DFT results

formula	symmetry	system	lab value	functional	remark	magnetic moment per atom [μB per atom]
tetragonal Pr₄CuS₃	I4/mmm, no. 139	-	-	r2SCAN	4f moments left out	0.00
tetragonal Sr₂Cu₂CoO₂Se₂	I4/mmm, no. 139	-	-	r2SCAN	-	0.00
tetragonal ScMg₂Al	P4mm, no. 99	-	-	r2SCAN	the magnetic order is undecided	0.11
orthorhombic Fe₅Co₆Ga	Cmmm, no. 65	+0.75% shear deformation between [001] and [010]	-	PBEsol	-	1.93
Co2Pt2Cu	Imm2	-	-	GAM	-	0.88
Ti3Co2Sn3	P-62m	-	-	r2SCAN	-	0.00
monoclinic Li₂NiSnO₄	P2/m, no. 10	-	-	HSE06	-	0.00
AgHg2GaSe4	I-42m	-	-	r2SCANh	-	0.00
orthorhombic Fe₅Zn₂B₂	Cmce, no. 64	-	-	r2SCAN	-	1.22
NaTlPu2Cl8	P2/m	-	-	r2SCAN+U	-	0.00
orthorhombic VRu₂Ir	Ama2, no. 40	-	-	r2SCAN	-	0.09
orthorhombic Pb₂S	Pmma, no. 51	-	-	r2SCAN+rVV10	-	0.00
Sc2Tc3Ni	R-3m	-	-	r2SCAN	-	0.00
triclinic AgCuPdO₂	P1̄, no. 2	-	-	r2SCAN	-	0.00
Lu2Cu6ScIn3O12	P-31m	-	-	r2SCAN+U	-	0.00
monoclinic Fe₂PtO	C2, no. 5	-	-	r2SCAN	-	1.93
tetragonal In₂GeTe	I4̄2d, no. 122	-	-	r2SCAN+rVV10	-	0.00
orthorhombic Sc₃Co₄As₄	Immm, no. 71	-	-	r2SCAN	-	0.00
orthorhombic Na₈CaPd	Cmcm, no. 63	-	-	revTPSS	-	0.00
monoclinic AgBi₃O₆	P2/m, no. 10	-	-	r2SCAN	-	0.00
FeB-type MnB	Pnma	-1.5% uniaxial strain along [010]	unstrained MnB (Pnma): saturation moment per atom = 0.96 μB	optPBE-vdW	-	0.87
RbFe3P3O8F6	C2/c	-	-	r2SCAN+U	-	0.00
CdSb2O4	P42/mbc	-	-	r2SCAN	-	0.00
orthorhombic Y₂MoN₄	P2₁2₁2₁, no. 19	-	-	r2SCAN	-	0.00